Simulation summary

- NaSi2P3 (No. 36): HSE06 magnetic moment per atom 0.00 Bohr magnetons per atom
- W3NiGa2C (Fd-3m): PBEsol magnetic moment per atom 0.00 Bohr magnetons per atom
- GaCrInF6 (No. 5): PBEsol magnetic moment per atom 0.44 Bohr magnetons per atom
- cubic Laves phase uranium dialuminide, +2% [001] uniaxial strain: PBEsol magnetic moment per atom 0.79 Bohr magnetons per atom
- tetragonal trirutile Ta2CrO6: r2SCAN magnetic moment per atom 0.00 Bohr magnetons per atom
- Mo3InN5 (No. 2): r2SCAN magnetic moment per atom 0.00 Bohr magnetons per atom
- NpCl3 (neptunium trichloride) (No. 176): WC+SOC magnetic moment per atom 0.93 Bohr magnetons per atom
- ZnCoSr2O2S2 (No. 156): optB88-vdW magnetic moment per atom 0.38 Bohr magnetons per atom
- Al3Co2Fe3 (No. 160), at 12 gigapascals: PBEsol magnetic moment per atom 0.40 Bohr magnetons per atom
- Gd5Ge3C (No. 193): r2SCAN magnetic moment per atom 0.00 Bohr magnetons per atom
- ZnPrRbS3 (No. 63): r2SCAN+rVV10 (remark: 4f moments left out) magnetic moment per atom 0.00 Bohr magnetons per atom
- SnZnP2O7 (No. 2): HSE06 magnetic moment per atom 0.00 Bohr magnetons per atom
- NiLaCl (No. 164): r2SCAN+rVV10 magnetic moment per atom 0.00 Bohr magnetons per atom
- SrCd2ZnSe4 (I-4): r2SCAN+rVV10 magnetic moment per atom 0.00 Bohr magnetons per atom
- AlTi35Hf11Si (No. 6): r2SCAN magnetic moment per atom 0.00 Bohr magnetons per atom
- MnTe2 (manganese ditelluride) (No. 164), atomically thin sheet, 3L: r2SCAN+rVV10 magnetic moment per atom 1.04 Bohr magnetons per atom
- La3Ga5SiO14 (P3): r2SCANh magnetic moment per atom 0.00 Bohr magnetons per atom
- Bi2CuO4 (P4/ncc): r2SCAN magnetic moment per atom 0.00 Bohr magnetons per atom
- Ir6RuFe2 (No. 2): r2SCAN magnetic moment per atom 0.00 Bohr magnetons per atom
- Co9MnNb2 (No. 123): r2SCAN magnetic moment per atom 1.09 Bohr magnetons per atom
- ZrSnO4 (P2/c): HSEsol magnetic moment per atom 0.00 Bohr magnetons per atom
- CuTiF6 (copper(II) hexafluorotitanate) (No. 163): PBEsol magnetic moment per atom 0.12 Bohr magnetons per atom
- PtCoNb2 (No. 123): r2SCAN magnetic moment per atom 0.00 Bohr magnetons per atom
- WRb2Br4Cl2 (No. 12): r2SCAN+U+rVV10 magnetic moment per atom 0.00 Bohr magnetons per atom